Simulation summary

LDA predicts that LiSbZr2O6 (C2/m) has a cell volume (40 atoms) of 607.3 Å³.